{"compound": "NaCrGe2Cl8", "space_group": "P-1, #2", "method": "r2SCAN+U+rVV10 shifted to the HSE06 gap", "refractive index at 589 nm (at 39° from c)": 2.01, "refractive index at 589 nm (at 25° from b)": 2.09, "refractive index at 589 nm (at 38° from a)": 2.19}
{"compound": "YHfNi", "space_group": "P4/nmm, #129", "method": "r²SCAN", "wavelength (dip in reflectance) [nm]": 520, "reflectance (dip in reflectance) [%]": 44}
{"compound": "LiAgNpO5", "space_group": "C2/c", "method": "r²SCAN", "energy above hull [meV/atom]": 88, "cohesive energy [eV/atom]": 4.79, "density [g/cm³]": 6.49, "formation energy with spin-orbit coupling [eV/atom]": -1.964}
{"compound": "CsTiSe2", "space_group": "C2/c", "system": "-2% biaxial strain in the (100) plane", "method": "MGGAC", "net magnetic moment [μB per atom]": 0.25}
{"compound": "LuReN3", "space_group": "Pnma, #62", "method": "r²SCAN", "volume [Å³ per atom]": 11.2}
{"compound": "Y3Rh7Pt2", "space_group": "R-3m, #166", "method": "r²SCAN", "resistivity times mean free path along worst axis [×10⁻¹⁶ Ω m²]": 15.2}
{"compound": "rutile tin(IV) oxide", "space_group": "P42/mnm, #136", "system": "N–H defect pair (N_O–H_i)", "method": "PBE0", "binding energy (positive if they attract) (N_O(+1) + H_i(+1) → N_O–H_i(+2)) [eV]": 0.26, "binding energy (positive if they attract) (N_O(0) + H_i(+1) → N_O–H_i(+1)) [eV]": 0.07, "binding energy (positive if they attract) (N_O(-1) + H_i(+1) → N_O–H_i(0)) [eV]": 1.94}
{"compound": "BaCaPdO3", "space_group": "C2/m", "method": "r²SCAN", "electron density of states mass [m_e]": 2.2, "effective density of conduction states at 300 K [per cm³]": 8.2e+19, "distance to the next conduction band [eV]": 0.13, "hole mass [m_e]": 1.7, "hole density of states mass [m_e]": 8.1, "effective density of valence states at 300 K [per cm³]": 5.8e+20}
{"compound": "LaPd6Pt6", "space_group": "Immm", "method": "r²SCAN", "colour CIELAB (L*)": 82, "colour CIELAB (a*)": 2, "colour CIELAB (b*)": 3, "colour CIELAB (C*)": 3}
{"compound": "Y5Pd4In", "space_group": "P4/mmm", "system": "(101) surface, 3.4 Å film", "method": "PET-OMAD-S (machine-learned potential)", "remark": "doubtful: this method may have relaxed the cell to another structure than the given one", "surface energy [J/m²]": 1.28}
{"compound": "Rb2HfI2Cl4", "space_group": "I4/mmm, #139", "method": "r2SCAN+rVV10", "field gradient Vzz (Rb) [×10²¹ V/m²]": 1.51, "field gradient's asymmetry (Rb)": 0.00, "quadrupole coupling size (Rb) [MHz]": 4.88, "highest NQR line (Rb) [MHz]": 2.44, "field gradient Vzz (Hf) [×10²¹ V/m²]": 20.8, "field gradient's asymmetry (Hf)": 0.00}
{"compound": "Sr2CaO2I2", "space_group": "C2/m, #12", "method": "MACE-MPA-0 (machine-learned potential)", "remark": "without LO-TO splitting", "highest zone-center phonon frequency [cm⁻¹]": 439}
{"compound": "Ru3AlCo3", "space_group": "R3m, #160", "system": "ε_[0001] = -3.6%, uniaxial", "method": "GGA-PBEsol", "remark": "not the ground state", "lattice constant a [Å]": 2.657, "lattice constant c [Å]": 41.41, "density [g/cm³]": 9.979, "mean distance to the nearest neighbour [Å]": 2.469, "shortest distance from Al to its first shell of neighbours [Å]": 2.555, "longest distance from Al to its first shell of neighbours [Å]": 2.657}
{"compound": "Sr12Cu5In", "space_group": "Immm, #71", "method": "r²SCAN", "plasma frequency [eV]": 1.55, "rms Fermi velocity [×10⁵ m/s]": 2.28, "resistivity times mean free path [×10⁻¹⁶ Ω m²]": 51.4, "lowest plasma frequency [eV]": 1.44, "highest plasma frequency [eV]": 1.69, "resistivity times mean free path along best axis [×10⁻¹⁶ Ω m²]": 48.1}
{"compound": "KPdPSe4", "space_group": "I4/mcm, #140", "method": "r2SCAN+rVV10 shifted to the HSE06 gap", "refractive index at long wavelengths": 2.35, "electronic permittivity": 5.53, "refractive index at 589 nm": 2.57, "birefringence at long wavelengths": 0.539, "birefringence at 589 nm": 0.758, "onset of direct absorption at 1 per μm [eV]": 2.79}
{"compound": "alpha-sodium ferrite", "method": "r2SCAN, with a whole hole", "cross-section at the first peak of the O K edge with a whole hole [Mb]": 0.382, "first peak of the O K edge with a whole hole [eV]": 529.69, "first inflection of the O K edge with a whole hole [eV]": 529.0, "tallest peak of the O K edge with a whole hole [eV]": 538.1}
{"compound": "Sr6SiSn2", "space_group": "P-62m", "system": "(10-10) surface, 7.5 Å film", "method": "HSE", "remark": "doubtful: it includes the strain energy of another functional's geometry", "surface energy [J/m²]": 0.63}
{"compound": "orthorhombic perovskite strontium hafnium oxide", "space_group": "Pnma, #62", "method": "r²SCAN", "density [g/cm³]": 7.64, "energy above competing phases [meV/atom]": -49, "cohesive energy [eV/atom]": 6.99, "experiment": "density = 7.6 g/cm³ (orthorhombic perovskite)"}
{"compound": "Rh8PdPt", "space_group": "P4/m, #83", "method": "MS-PBEl", "volume [Å³ per atom]": 13.9}
{"compound": "PuIn", "space_group": "P4/mmm, #123", "method": "LDA", "net magnetic moment [μB per atom]": 2.78}
{"compound": "TiS2 (titanium disulphide)", "space_group": "I41/amd, #141", "system": "Bi at the Ti position (BiTi), substituted fraction x = 1/8", "method": "mBEEF", "calculated widest gap near the Fermi level [eV]": 0.292, "calculated gap between filled and empty levels [eV]": 0.000, "experiment": "undoped TiS2 (CdI2 type, P-3m1): band gap = 0.3 eV (single crystal)"}
{"compound": "AgBC4N4 (silver tetracyanoborate)", "space_group": "P-43m, #215", "system": "ε_[111] = +1.5%, uniaxial", "method": "r²SCAN", "static dielectric constant": 3.1}
{"compound": "VMn3Rh4", "space_group": "Pmmm", "method": "r²SCAN", "field gradient Vzz (V) [×10²¹ V/m²]": 1.27, "field gradient's asymmetry (V)": 0.25, "quadrupole coupling size (V) [MHz]": 1.60, "highest NQR line (V) [MHz]": 0.340}
{"compound": "PbHClF2", "space_group": "P21/m", "method": "r²SCAN", "volume [Å³ per atom]": 15.5}
{"compound": "In7Te", "space_group": "Fm-3m", "system": "neutral In-on-Te antisite, 32-atom cell", "method": "r²SCAN", "density of states within about 0.4 eV of the Fermi level [states/eV per atom]": 0.421}
{"compound": "LiGeTaO5", "space_group": "C2/c, #15", "method": "r²SCAN", "electron density of states mass [m_e]": 2.3, "effective density of conduction states at 300 K [per cm³]": 8.8e+19, "distance to the next conduction band [eV]": 0.15, "hole mass [m_e]": 3.5, "hole density of states mass [m_e]": 8.1, "effective density of valence states at 300 K [per cm³]": 5.8e+20}
{"compound": "Ca5Ge3", "space_group": "I4/mcm, #140", "method": "r²SCAN", "shear modulus [GPa]": 30.6, "Young's modulus [GPa]": 73.7, "Poisson ratio": 0.20, "density [g/cm³]": 3.17, "hydrostatic bulk modulus [GPa]": 40.7, "universal anisotropy index": 0.34, "experiment": "density = 3.16 g/cm³ (Cr5B3 type, single crystal, X-ray density)"}
{"compound": "Sb (elemental antimony)", "space_group": "Pm-3m, #221", "method": "r2SCAN+rVV10", "states at the Fermi level per eV per atom of its element (Sb 5s)": 0.056, "states at the Fermi level per eV per atom of its element (Sb 5p)": 0.39}
{"compound": "Zr2RhGe2", "space_group": "C2/m, #12", "method": "r²SCAN", "field gradient Vzz (Rh) [×10²¹ V/m²]": 4.64, "field gradient's asymmetry (Rh)": 0.30}
{"compound": "HgMnBr4", "space_group": "R-3m, #166", "method": "r2SCAN+SOC", "magnetic anisotropy constant [MJ/m³]": -0.078, "magnetic anisotropy energy [meV per magnetic atom]": -0.082, "spin magnetisation [T]": 0.34}
{"compound": "Sr2Ag3ZnAl4", "space_group": "P-4m2, #115", "method": "r²SCAN", "formation energy [eV per atom]": -0.26}
{"compound": "NaTl5Br6", "space_group": "C2/m, #12", "method": "r2SCAN+rVV10", "volume [Å³ per atom]": 34.0}